Computed values

compound	space group	functional	result
ZrAuAl intermetallic	Imma, no. 74	DFT-PBEsol	unit cell volume (Z = 4) 211.4 Å³
MoAg intermetallic	P4/nmm, no. 129	AM05	unit cell volume (Z = 2) 65.02 Å³
Ru2Te2SeS	P21	optB86b-vdW	unit cell volume 231.1 Å³; number of formula units Z 2
KNi$_3$Bi$_5$ intermetallic	P6mm, no. 183	DFT-r2SCAN	unit cell volume (9 atoms) 242.1 Å³
Gd$_3$Ni$_2$ intermetallic	Pnma, no. 62	DFT-PBE	unit cell volume 473.6 Å³; number of atoms in the cell 20
barium nickel gallium fluoride (BaNiGaF$_7$)	C2/c, no. 15	PBE+U	unit cell volume (40 atoms) 556.0 Å³
HgAt$_2$	P4$_2$/nmc, no. 137	HSE06+D3	unit cell volume 266.6 Å³; number of formula units Z 2
12R-PbI$_2$	-	r2SCAN+rVV10	unit cell volume (hexagonal axes, 18 atoms) 763.7 Å³; volume per atom 42.43 Å³
Ge$_2$As$_2$Te$_5$	P$\bar{3}$m1, no. 164	r2SCAN+rVV10	unit cell volume (Z = 1) 249.4 Å³; volume per atom 27.71 Å³
Ta$_2$IrCo$_5$ intermetallic	Amm2, no. 38	DFT-PBEsol	unit cell volume 194.5 Å³; number of atoms in the cell 16
matlockite-type BaFCl	-	DFT-r2SCAN	unit cell volume 140.0 Å³; number of formula units Z 2
MgCo2Ga2	P4/m	DFT-r2SCAN	unit cell volume 134.9 Å³; number of formula units Z 2